Calculated properties

Within PBEsol, trigonal BaSi2 in P-3m1 is found to have an entropy at 298.15 K of 95.91 J/(mol K).